Calculated properties

CuCo3(PO4)4 (Pm, #6)
functional: r2SCAN+U
K0: 58 GPa